orthorhombic Hf1 Ta2 W3 (space group Cmmm, No. 65) (in the unit cell of Ta2NbW3) was studied in PBEsol, where its mean density of states in a window of roughly ±0.2 eV centred on E_F equals 0.918 states/eV per atom, its direction-averaged Drude plasma frequency equals 7.429 eV and its bulk resistivity × MFP, directional mean equals 6.145 10⁻¹⁶ Ω m².